Computed values

compound & symmetry & case & functional & result \\
\hline
MnGaICl4 & C2/m & - & HSE06 & computed VBM–CBM gap 3.72 eV \\
CuSCN & P63mc & interstitial H & r2SCAN with HSE06 band edges & ZPL of the conduction-band-to-defect transition (initial charge state 0) 2.03 eV; lattice reorganization energy λ (e⁻ capture, initial q = 0) 0.38 eV; average phonon energy ⟨ħω⟩ for electron trapping at a defect of charge 0 86 meV; classical electron capture barrier for charge state 0 1.77 eV; photoluminescence peak energy for radiative recombination of a conduction-band electron with the defect in charge state 0 1.64 eV; full width at half maximum of the emission band at 300 K for electron capture at charge 0 0.44 eV \\
Sr2Rh5Si4 & Fmmm & - & r2SCAN & E_f -0.92 eV per atom \\
VWSe2S2 & P-6m2, no. 187 & - & r2SCAN+rVV10 & 3p-projected electron count per S site in the occupied bands 4.3; occupied S 3p band center relative to the valence band maximum -4.20 eV \\